formula  space group  case  functional  lattice thermal conductivity within one 100 nm grain (a) [W/(m K)]  lattice thermal conductivity within one 100 nm grain (b) [W/(m K)]  lattice thermal conductivity within one 100 nm grain (c) [W/(m K)]
CuGdO2  P63/mmc, no. 194  calculated at 600 K  r²SCAN  4.0  4.0  4.5